Ga7N3Sb2As2 (P1); PET-OMat-S (machine-learned potential); volume: 18.9 Å³ per atom